First-principles data

Task: estimate the HSE result for the O 1s level in MgV2O5 in Cmcm.
Answer: binding energy relative to the valence band maximum 528.16 eV

Q: What does HSE give for the B 1s level in boron nitride in P6_3/mmc?
A: The binding energy relative to the valence band maximum is 188.08 eV.

Task: estimate the HSE result for the O 1s level in H-type lanthanum disilicate in P-1.
Answer: binding energy relative to the valence band maximum 527.01 eV

Task: estimate the r²SCAN result for the S 2p level in wurtz-stannite AgCd2GaS4 (reference: 2H-TaS2, in space group 194).
Answer: binding energy relative to the valence band maximum 160.99 eV, BE shift 0.18 eV, initial-state shift -0.41 eV and final-state relaxation component of ΔBE 0.59 eV

Q: What does r²SCAN give for the Si 2p level in iron disilicide in Cmce (reference: silicon, in space group 227)?
A: The binding energy relative to the valence band maximum is 99.09 eV, the BE shift is 0.30 eV, the initial-state shift is 0.32 eV and the final-state relaxation component of ΔBE is -0.02 eV.

Q: What does HSE give for the O 1s level in tetragonal calcium tungstate?
A: The binding energy relative to the valence band maximum is 526.68 eV.

Task: estimate the r²SCAN result for the P 2p level in wurtzite boron phosphide (reference: CoP, in space group 62).
Answer: binding energy relative to the valence band maximum 129.50 eV, BE shift 0.00 eV, initial-state shift -0.96 eV and final-state relaxation component of ΔBE 0.96 eV

Q: What does r²SCAN give for the Zn 2p level in ZnIn4P4S in R3m (reference: zinc, in space group 194)?
A: The binding energy relative to the valence band maximum is 1021.74 eV, the BE shift is -0.06 eV, the initial-state shift is -1.16 eV and the final-state relaxation component of ΔBE is 1.10 eV.

Q: What does HSE give for the B 1s core level of B in Pnnm?
A: The binding energy relative to the valence band maximum is 187.05 eV.

Task: estimate the HSE result for the O 1s core level of Ca3Cu2O5 in Immm.
Answer: binding energy relative to the valence band maximum 526.91 eV

Q: What does r²SCAN give for the O 1s level in magnesium orthotitanate in P4_122 (reference: IrO2, in space group 136)?
A: The binding energy relative to the valence band maximum is 527.66 eV, the BE shift is -2.34 eV, the initial-state shift is -4.14 eV and the final-state relaxation component of ΔBE is 1.80 eV.

Task: estimate the r²SCAN result for the O 1s level in Ca3MgO4 in Pmmm (reference: IrO2, in space group 136).
Answer: binding energy relative to the valence band maximum 527.67 eV, BE shift -2.33 eV, initial-state shift -4.18 eV and final-state relaxation component of ΔBE 1.85 eV

Task: estimate the r²SCAN result for the Cs 3d level in CsCeZnS3 in Cmcm (reference: caesium, in space group 229).
Answer: binding energy relative to the valence band maximum 726.01 eV, BE shift -0.59 eV, initial-state shift -1.62 eV and final-state relaxation component of ΔBE 1.03 eV

Q: What does r²SCAN give for the O 1s core level of beta-PbO in Pbcm (reference: IrO2, in space group 136)?
A: The binding energy relative to the valence band maximum is 527.68 eV, the BE shift is -2.32 eV, the initial-state shift is -2.92 eV and the final-state relaxation component of ΔBE is 0.59 eV.

Task: estimate the HSE result for the Y 3d5/2 core level of BaY2S4 in Pnma.
Answer: binding energy relative to the valence band maximum 154.90 eV

Q: What does HSE give for the Ta 4f7/2 level in wolframite indium tantalate in P2/c?
A: The binding energy relative to the valence band maximum is 22.47 eV.